Calculated properties

Within the study of a defect (r2SCAN, against HSE06's band edges), interstitial N in Al₂AsP [P4̄m2] is found to have a ΔHf of the defect at EF = E_VBM + Eg/2 in its most favorable growth limit of 3.21 eV and a formation energy of the interstitial with the Fermi level at midgap, referenced to the pure element of 1.20 eV. Within r2SCAN+U, V₂InO₆ [P1̄] is found to have an elastic tensor component C45 of 0.5 GPa, an elastic tensor component C46 of 1.1 GPa and an elastic tensor component C56 of -4.7 GPa. ZrMnO₃ [R3̄] was studied in r2SCAN with independent particles and HSE06's gap, where absorption reaches 1 per μm (remark: by direct transitions alone, 0.08 eV above the indirect gap), where its optical absorption edge taken at α = 1 μm⁻¹ equals 4.57 eV. Within r2SCAN with HSE06 band edges, interstitial H in Nb₂Ba₂O₇ [Cmc2₁] is found to have an E(1+/0) - E_VBM of 3.86 eV, an E_CBM - E(1+/0) of 0.40 eV, an E(0/1-) - E_VBM of 3.99 eV and an E_CBM - E(0/1-) of 0.26 eV.